Calculated properties

the interface of MgSe₀.₆₂₅S₀.₃₇₅ with Mg₀.₃₁₂₅Zn₀.₆₈₇₅Se, (001) orientation, at the in-plane lattice constant of Hg₀.₃₇₅Mg₀.₆₂₅S was studied in HSE06+SOC, where its electron barrier from MgSe0.625S0.375 into Mg0.3125Zn0.6875Se equals -0.390 eV, its hole barrier from MgSe0.625S0.375 into Mg0.3125Zn0.6875Se equals -0.754 eV, its computed energy gap of MgSe0.625S0.375 equals 3.726 eV and its computed energy gap of Mg0.3125Zn0.6875Se equals 2.582 eV. Within HSE06+SOC, the interface of GaP₀.₇₅As₀.₂₅ with Al₀.₉₃₇₅In₀.₀₆₂₅As, (001) orientation, at the in-plane lattice constant of In₀.₁₈₇₅Ga₀.₈₁₂₅P is found to have an electron barrier from GaP0.75As0.25 into Al0.9375In0.0625As of -0.373 eV, a hole barrier from GaP0.75As0.25 into Al0.9375In0.0625As of 0.0649 eV, a computed energy gap of GaP0.75As0.25 of 2.02 eV and a computed energy gap of Al0.9375In0.0625As of 1.72 eV. the interface of GaSb₀.₁₈₇₅As₀.₈₁₂₅ with Ga₀.₆₂₅In₀.₃₇₅P, (001) orientation, at the in-plane lattice constant of GaAs was studied in HSE06+SOC, where its electron barrier from GaSb0.1875As0.8125 into Ga0.625In0.375P equals 0.234 eV, its hole barrier from GaSb0.1875As0.8125 into Ga0.625In0.375P equals 0.728 eV, its computed energy gap of GaSb0.1875As0.8125 equals 0.989 eV and its computed energy gap of Ga0.625In0.375P equals 1.95 eV. Within HSE06+SOC, the interface of Zn₀.₆₈₇₅Hg₀.₃₁₂₅Te with MgSe, (001) orientation, at the in-plane lattice constant of Zn₀.₂₅Cd₀.₇₅Se is found to have an electron barrier from Zn0.6875Hg0.3125Te into MgSe of 0.402 eV, a hole barrier from Zn0.6875Hg0.3125Te into MgSe of 1.96 eV, a computed energy gap of Zn0.6875Hg0.3125Te of 1.11 eV and a computed energy gap of MgSe of 3.47 eV. the interface of GaSb₀.₃₁₂₅As₀.₆₈₇₅ with Al₀.₁₈₇₅In₀.₈₁₂₅As, (001) orientation, at the in-plane lattice constant of InP was studied in HSE06+SOC, where its electron barrier from GaSb0.3125As0.6875 into Al0.1875In0.8125As equals -0.226 eV, its hole barrier from GaSb0.3125As0.6875 into Al0.1875In0.8125As equals 0.349 eV, its computed energy gap of GaSb0.3125As0.6875 equals 0.628 eV and its computed energy gap of Al0.1875In0.8125As equals 0.751 eV. Within HSE06+SOC, the interface of In₀.₈₁₂₅Ga₀.₁₈₇₅As₀.₆₈₇₅P₀.₃₁₂₅ with InP, (001) orientation, at the in-plane lattice constant of InP is found to have an electron barrier from In₀.₈₁₂₅Ga₀.₁₈₇₅As₀.₆₈₇₅P₀.₃₁₂₅ into InP of 0.281 eV, a hole barrier from In₀.₈₁₂₅Ga₀.₁₈₇₅As₀.₆₈₇₅P₀.₃₁₂₅ into InP of 0.375 eV, a computed energy gap of In₀.₈₁₂₅Ga₀.₁₈₇₅As₀.₆₈₇₅P₀.₃₁₂₅ of 0.728 eV and a computed energy gap of InP of 1.384 eV. Within HSE06+SOC, the interface of Mg₀.₅Zn₀.₅S with Mg₀.₃₁₂₅Zn₀.₆₈₇₅S, (001) orientation, at the in-plane lattice constant of GaAs is found to have an electron barrier from Mg0.5Zn0.5S into Mg0.3125Zn0.6875S of -0.138 eV, a hole barrier from Mg0.5Zn0.5S into Mg0.3125Zn0.6875S of -0.210 eV, a computed energy gap of Mg0.5Zn0.5S of 3.698 eV and a computed energy gap of Mg0.3125Zn0.6875S of 3.350 eV. In0.3125Al0.25Ga0.4375As/In0.375Al0.5625Ga0.0625As0.75P0.25 on InP(001) was studied in HSE06+SOC, where its electron barrier from In₀.₃₁₂₅Al₀.₂₅Ga₀.₄₃₇₅As into In₀.₃₇₅Al₀.₅₆₂₅Ga₀.₀₆₂₅As₀.₇₅P₀.₂₅ equals 0.387 eV, its hole barrier from In₀.₃₁₂₅Al₀.₂₅Ga₀.₄₃₇₅As into In₀.₃₇₅Al₀.₅₆₂₅Ga₀.₀₆₂₅As₀.₇₅P₀.₂₅ equals 0.252 eV, its computed energy gap of In₀.₃₁₂₅Al₀.₂₅Ga₀.₄₃₇₅As equals 1.01 eV and its computed energy gap of In₀.₃₇₅Al₀.₅₆₂₅Ga₀.₀₆₂₅As₀.₇₅P₀.₂₅ equals 1.65 eV.